PdTeO₄ [C2/c]
functional: PET-OMAD-S (machine-learned potential)
unit-cell volume (24 atoms): 395.1 Å³

Ba2Gd(BO3)2Cl [P21/m]
functional: r²SCAN
cell volume: 391.4 Å³
number of atoms in the cell: 24

tin oxide SnO₂ [C222₁]
functional: PBE
unit cell volume (Z = 8): 564.7 Å³

Ca2NiC [P-6m2]
functional: r²SCAN
volume of the unit cell (4 atoms): 71.80 Å³
volume per atom: 17.95 Å³

intermetallic Be₂Ti [P6/mmm]
functional: LDA
conventional cell volume (3 atoms): 32.55 Å³

intermetallic PdIn₅ [P4/mmm]
functional: r2SCAN+rVV10
unit cell volume: 147.9 Å³
number of formula units Z: 1

ThSbSe [P4/nmm]
functional: SevenNet-0 (machine-learned potential)
volume of the unit cell: 161.7 Å³
number of formula units Z: 2

(BrF4)(AsF6) [P-1]
functional: r2SCAN+rVV10
volume of the conventional unit cell: 353.0 Å³
number of atoms in the cell: 24
volume per atom: 14.71 Å³

In4SbAs2P [P-42m]
functional: PET-OMat-S+D3(BJ) (machine-learned potential)
unit-cell volume (8 atoms): 235.0 Å³
volume per atom: 29.37 Å³

Sr₃STeSe [P2/m]
functional: r²SCAN
conventional cell volume: 384.7 Å³
number of formula units Z: 2

zirconium titanium nitride Zr₂TiN₃ [P-3m1]
functional: SevenNet-l3i5 (machine-learned potential)
unit-cell volume: 68.38 Å³
number of formula units Z: 1

thorium hafnium nitride ThHf₂N₄ [Cmcm]
functional: r2SCAN+rVV10
cell volume (Z = 4): 369.3 Å³

magnesium beryllium telluride MgBe₁₃Te₁₄ [P3]
functional: r²SCAN
volume of the unit cell: 653.8 Å³
number of formula units Z: 1
volume per atom: 23.35 Å³

copper cobalt telluride Cu₁₈Co₄Te₁₅ [P4mm]
functional: r²SCAN
volume of the conventional unit cell (37 atoms): 761.8 Å³
volume per atom: 20.59 Å³

lithium thallium copper oxide Li₂TlCuO₃ [P3m1]
functional: r²SCAN
unit-cell volume: 87.50 Å³
number of atoms in the cell: 7

cobalt vanadium oxide CoV₂O₆ [C2/m]
functional: PBE
volume of the unit cell: 239.6 Å³
number of atoms in the cell: 18

La₂GeI₂ [R-3m]
functional: HSE06+D3
unit cell volume (hexagonal axes, 15 atoms): 531.9 Å³
volume per atom: 35.46 Å³

intermetallic Ta₂W [C2/m]
functional: r²SCAN
conventional cell volume: 206.8 Å³
number of atoms in the cell: 12

magnesium zinc selenide MgZn₂Se₃ [P3m1]
functional: PBEsol
cell volume V (6 atoms): 141.4 Å³

intermetallic CaAu₄Cd₂ [I4/mmm]
functional: r²SCAN
cell volume: 284.2 Å³
number of formula units Z: 2

Ba2Ag6AlGa3 [P-6m2]
functional: PBEsol
unit-cell volume: 254.0 Å³
number of atoms in the cell: 12

intermetallic YNi₃Al₂ [Cmmm]
functional: r²SCAN
unit cell volume: 176.5 Å³
number of atoms in the cell: 12

cesium silver selenide CsAg₃Se₂ [C2/m]
functional: CHGNet 0.3.0 (machine-learned potential)
volume of the conventional unit cell (24 atoms): 659.0 Å³

CsRbO2Cl [Cm]
functional: r²SCAN
cell volume V (10 atoms): 293.5 Å³

GaAlP2 [P3m1]
functional: GFN1-xTB (tight binding)
unit cell volume: 87.72 Å³
number of atoms in the cell: 4

Hg3CdSeTe3 [Pmm2]
functional: HSE06
cell volume V: 270.3 Å³
number of atoms in the cell: 8

tin lithium silver hydride Sn₂LiAg₃H₄ [C2]
functional: PBEsol
cell volume (20 atoms): 282.5 Å³

KTaO3 [Cmmm]
functional: PBEsol
volume of the conventional unit cell (Z = 4): 267.0 Å³

FeRh4IrPt2 [P2/m]
functional: r²SCAN
unit cell volume: 112.5 Å³
number of atoms in the cell: 8

Ti₃NbC₂N₂ [R-3m]
functional: PET-MAD-S 1.6 (machine-learned potential)
unit cell volume (hexagonal axes, 24 atoms): 244.2 Å³

L12 TaRh₃ [Pm-3m]
functional: LDA
volume of the unit cell (4 atoms): 55.94 Å³

B2 YMg [Pm-3m]
functional: r²SCAN
unit-cell volume (Z = 1): 55.52 Å³